Computed values

* monoclinic NdHo$_3$S$_6$ (space group P2$_1$/m): r2SCAN mean LO phonon frequency ω$_{LO}$ 37 meV